First-principles data

Calculations on AgCu2Pd [P4/mmm] with PBEsol yield a bulk modulus B0 of 162 GPa.
With r²SCAN+rVV10 with HSE06 band edges, we obtain for BaS3 (101) on top of InSe (0001) [P-6m2] a VBM of BaS3 relative to InSe of 0.47 eV and a CBM of BaS3 relative to InSe of 1.82 eV.
Calculations on Ir4Sb4Se3S [R3] (on the lattice of Ir4Bi4Se3S) with r2SCAN yield a lowest optical phonon frequency at Γ (imaginary shown as negative) of 97.99 cm⁻¹.
Calculations on LaNpO5 [C2/c] with r2SCAN yield a volume per atom of 17.0 Å3/atom.
With optB88-vdW, we obtain for T′-Nd2CuO4 [I4/mmm] (remark: the same as without the splitting, since it is a metal in optB88-vdW) a highest Γ-point phonon frequency including LO-TO splitting of 501 cm⁻¹.
With GFN1-xTB (tight binding), we obtain for Ag5BrI4 [I4/mmm] (-2% biaxial strain in the (110) plane) an energy difference ΔE with respect to the unstrained lattice of 7.999 meV atom⁻¹ and an avg. in-plane stress (+ = tension) of -2.411 GPa.
Calculations on NaAs [P2_1/c] with r2SCAN yield an elastic tensor component C11 of 49.1 GPa, an elastic tensor component C12 of 18.9 GPa, an elastic tensor component C13 of 16.5 GPa, an elastic tensor component C22 of 55.3 GPa, an elastic tensor component C23 of 16.5 GPa and an elastic tensor component C33 of 48.4 GPa.
With r²SCAN+U, we obtain for Fe2Y2O7 [Fd-3m] a bulk modulus B0 of 187 GPa.
Experimentally, GeBiSbTe4 (trigonal, R-3m) has a band gap of 0.2 eV. With GW (G0W0 from r²SCAN), we obtain for GeBiSbTe4 [Pm] a theoretical bandgap energy of 0.45 eV.
Calculations on Mn2MgAg2O6 [R-3] with r²SCAN+U yield a site-resolved magnetic moment (Mn) of 2.69 μB and a site-resolved magnetic moment (O) of -0.03 μB.
Calculations on Sr6SiGeO2 [Imm2] (at 2 GPa) with PET-OMAD-S (machine-learned potential) yield a lowest optical phonon frequency at Γ (imaginary shown as negative) of 14.63 cm⁻¹.
With HSE06+SOC, we obtain for electrons in hexagonal La2O3 [P-3m1] a thermopower at 300 K for a doping level of 1e+18 cm⁻³ of -597 μV/K, a thermopower at 300 K for a doping level of 1e+19 cm⁻³ of -401 μV/K, a thermopower at 300 K for a doping level of 1e+20 cm⁻³ of -223 μV/K and a thermopower at 300 K for a doping level of 1e+21 cm⁻³ of -106 μV/K.
With r²SCAN with HSE06 band edges, we obtain for S vacancy in La2Ta3O8S2 [Pnnm] (site 4g at 0.02 0.13 0, in the growth that favours it most) (remark: further charges may be stable) a formation energy with the Fermi level at midgap of 1.75 eV.
Calculations on thallium cobaltinitrite [Fm-3] with r²SCAN+U yield a modulus of rigidity (G) of 11.1 GPa, a modulus of elasticity in tension of 29.4 GPa, a Poisson's ratio σ of 0.32, a density ρ of 5.12 g/cm3, a K of 27.4 GPa and a universal anisotropy factor AU of 2.1.
Calculations on the (001) face of CuEu [Pnma] (outermost layer Cu, subsurface Eu) with r2SCAN yield a work function Φ of 2.64 eV.
With rev-vdW-DF2, we obtain for SrAcFeO4 [I4mm] (spins parallel) a volume per atom of 13.7 Å3/atom.
Calculations on Hg2RbFr3F9 [P-3m1] with r2SCAN yield a site-resolved magnetic moment (Hg) of 0.16 μB.
Calculations on LiPdGaF6 [P-31c] with r2SCAN yield a spacing between the uppermost valence band and the next one of like spin of 0.00 eV.
Calculations on the (001) surface of Zr2(PO4)2(SeO4) [Cc] (ending in O over Zr, from the bulk band edges) with HSE06 yield a surface electron affinity (EA) of 3.67 eV.
With HSE06, we obtain for aluminum on the zirconium site neighboring gallium on the hafnium site in HZO [Pc] (an ordered alloy) (remark: the host may rearrange around Al_Zr–Ga_Hf(0)) a magnetic moment (q = 0) of 0 μB.
With r2SCAN, we obtain for the (0001) surface of YScAg2Sn2 [P3m1] (ending in half a plane of Y over Sn) a work function Φ of 2.62 eV.
Calculations on InPd4La2P3 [P-4m2] with r2SCAN yield a reflection dip wavelength λ_dip of 650 nm and a reflectance at the dip of 43 %.
With r²SCAN+rVV10, we obtain for C15H15ClCuN3 [Cmc2_1] a volume per atom of 11.1 Å3/atom.
Calculations on Ag3F8 [P2_1/c] with HSE06 yield a theoretical minimum direct band gap of 2.49 eV.